DFT results

compound	space group	method	transparency bandwidth above the lowest plasmon energy [eV]	width of the hyperbolic energy window [eV]	C* value in CIELAB colour space	L*	red–green coordinate a*	CIELAB yellow-blue coordinate b*
Li2Ca3Sc4O8	P-3m1	r²SCAN	2.84	0.90	20	87	-13	16
Sn2S3	#166	r²SCAN	0.00	0.00	10	61	0.00	-10